- K5AuO2Te (P4/mmm): r²SCAN+rVV10 average K vibrational frequency ωav 118 cm^-1, average Au vibrational frequency ωav 89 cm^-1, average O vibrational frequency ωav 347 cm^-1, average Te vibrational frequency ωav 72 cm^-1
- Na4Cr2O8·3H2O (Fdd2): r²SCAN energy above the ground-state hull 0.0 meV/atom, cohesive energy Ec 4.13 eV atom⁻¹, crystallographic density Dx 2.49 g cm⁻³
- Sr2NiMoO6 (P21/c): r²SCAN+U shifted to the HSE06 gap direct absorption edge (α = 1 μm⁻¹) 3.67 eV, calculated absorption edge offset above Eg 0.15 eV, direct absorption edge (α = 10 μm⁻¹) 3.81 eV, direct absorption coefficient at 589 nm 0.00 per μm, ideal solar cell efficiency for a 0.5 μm thick absorber with direct absorption only 0.7 %
- Pt5Ag6 (C2/m): r²SCAN DOS at EF with SOC 0.54 per eV per atom
- Ba2Pd3As3 (Immm), v_Ba^× center (next to 6 As and 8 Pd), vs. pure elements, 32 atoms/cell: GAM (remark: doubtful: it includes the strain energy of another functional's geometry) E_form 2.42 eV
- Bi2Se2S (R-3m): r²SCAN+rVV10 avg. on-site spring constant k of Bi 92 N/m, avg. on-site spring constant k of Se 82 N/m, avg. on-site spring constant k of S 59 N/m
- Cmmm BiTi8O7 (010)/Fm-3m TiC (100) interface: r²SCAN+rVV10 work of separation 2.55 J/m2, minimum interfacial distance 2.11 angstrom, contact potential difference Φ(BiTi8O7) − Φ(TiC) -1.45 eV
- SmRu4Sn6 (I-42m): r²SCAN (remark: 4f levels left out) calculated band gap 0.00 eV
- CaF2 (111) (fluorite structure)–Zn (0001) interface: r²SCAN+rVV10 equilibrium interface separation deq 2.71 angstrom
- VO(SeO3) (P21/c): r²SCAN+U and HSE06 electronic part of the relative permittivity (εel) 3.90, ionic contribution to the dielectric constant 4.69, RI 1.97, linear birefringence 0.176, R (below Eg) 0.107, electronic polarizability volume 9.08 Å³ per formula unit
- W2RhIr5 (Amm2): r²SCAN worst-axis resistivity scaling figure of merit ρ0 × λ 12.4 ×10⁻¹⁶ Ω m²
- Chevrel-phase KMo6S8, (10-11) surface plane, a half-occupied layer of K termination above S: r²SCAN WF 4.11 eV
- Cs2SiBr6 (Fm-3m): r²SCAN+rVV10 energy above the ground-state hull 14 meV/atom, cohesive energy Ec 3.09 eV atom⁻¹, crystallographic density Dx 4.36 g cm⁻³
- Lu3Ge4 (Cmcm): r²SCAN DOS at the Fermi level 0.25 per eV per atom
- YRuIrGa2 (I-4m2): r²SCAN CIELAB lightness 76, redness (a*) 0.00, colour coordinate b* 6, CIELAB chroma C* 6
- RbTlRuBr6 (P312): r²SCAN+rVV10 normalized first moment of the occupied Ru 4d projected density of states about the VBM -1.70 eV, Br 4p orbital occupancy per atom 5.3, normalized first moment of the occupied Br 4p projected density of states about the VBM -2.85 eV